Computed values

LiSr$_2$Mg$_2$ScN$_4$ (P2$_1$/m) by r2SCAN+U ΔSCF, scaled to measurement -> estimated E$_{abs}$ (Ce³⁺, lowest 4f→5d) 1.76 eV
Li4Ba3Si2N6 (C2/m) by r2SCAN+U ΔSCF, scaled to measurement -> estimated E$_{abs}$ (Ce³⁺, lowest 4f→5d) 2.12 eV